Calculated properties

r2SCAN predicts that orthorhombic AlAgLa2S5 in Cmc21, No. 36 (remark: signs depend on the cell's orientation) has an electro-optical coefficient r23 of 1.26 pm/V, an electro-optical coefficient r42 of 1.17 pm/V, an electro-optical coefficient r33 of 0.75 pm/V, an electro-optical coefficient r13 of 0.48 pm/V and an electro-optical coefficient r51 of 0.10 pm/V. r2SCAN gives Lu5Y11O24 in P1 (remark: signs depend on the cell's orientation) an electro-optical coefficient r41 of 0.02 pm/V, an electro-optical coefficient r63 of -0.02 pm/V, an electro-optical coefficient r61 of -0.01 pm/V, an electro-optical coefficient r51 of 0.01 pm/V, an electro-optical coefficient r33 of 0.01 pm/V and an electro-optical coefficient r52 of -0.01 pm/V.